Calculations on CdNiGe2O4 (No. 8) with rev-vdW-DF2 (remark: another spin order may be lower) yield a magnetic moment per formula unit of 1.49 μB.
With r2SCAN+U, we obtain for CsK2CrO4 (I-42m) a magnetic moment per formula unit of 1.00 μB.
With PBE, we obtain for CuPtO3 (No. 65) a magnetic moment per formula unit of 0.00 μB.
With HSE06, we obtain for NiTa2F12 (No. 2) a magnetic moment per formula unit of 2.00 μB.
Calculations on Hf9MoMn3P (No. 194) with PBE yield a magnetic moment per formula unit of 0.00 μB.
Calculations on MgFeRh4Al2 (No. 123) with LDA yield a magnetic moment per formula unit of 4.30 μB.
Calculations on FeCrTeO6 (No. 102) with r²SCAN yield a magnetic moment per formula unit of 2.00 μB.
Calculations on MnSn2 (I4/mcm) with r²SCAN (remark: other calculations of this phase find no net moment) yield a magnetic moment per formula unit of 3.16 μB.
Calculations on CeRe3B2 (No. 191) with r²SCAN yield a magnetic moment per formula unit of 0.00 μB.
Calculations on Ni2Ir (No. 139) with r²SCAN yield a magnetic moment per formula unit of 2.28 μB.
Calculations on EuSi3 (No. 123) with LDA yield a magnetic moment per formula unit of 0.00 μB.
Calculations on CuAuBe2 (No. 123) with r²SCAN yield a magnetic moment per formula unit of 0.00 μB.